According to r²SCAN, La2Rh2Zn3 (C2/m) has an absorption of a small sphere in water (400 to 700 nm) of 15 μm²/μm³ and an absorption of a small sphere in water (700 to 1350 nm) of 5.2 μm²/μm³. At the r²SCAN level, Y4Pt3Ga16 (P4/mmm) shows an absorption of a small sphere in water (400 to 700 nm) of 11 μm²/μm³ and an absorption of a small sphere in water (700 to 1350 nm) of 3.4 μm²/μm³. At the r²SCAN level, LaIrGa4 (Cmcm) shows an absorption of a small sphere in water (400 to 700 nm) of 15 μm²/μm³ and an absorption of a small sphere in water (700 to 1350 nm) of 4.3 μm²/μm³. According to r²SCAN, CaPd9In2 (P4/mmm) has an absorption of a small sphere in water (400 to 700 nm) of 18 μm²/μm³ and an absorption of a small sphere in water (700 to 1350 nm) of 5.4 μm²/μm³. At the r2SCAN+rVV10 level, CsGaSnTe3 (Cmcm) shows an absorption of a small sphere in water (400 to 700 nm) of 6.9 μm²/μm³ and an absorption of a small sphere in water (700 to 1350 nm) of 2.6 μm²/μm³. At the r²SCAN level, LiSrGa (I4/mmm) shows an absorption of a small sphere in water (400 to 700 nm) of 23 μm²/μm³ and an absorption of a small sphere in water (700 to 1350 nm) of 6.2 μm²/μm³. At the r²SCAN level, YNbAl (P4/nmm) shows an absorption of a small sphere in water (400 to 700 nm) of 17 μm²/μm³ and an absorption of a small sphere in water (700 to 1350 nm) of 5.7 μm²/μm³. At the r²SCAN level, SrAg5 (P6/mmm) shows an absorption of a small sphere in water (400 to 700 nm) of 57 μm²/μm³ and an absorption of a small sphere in water (700 to 1350 nm) of 3.1 μm²/μm³.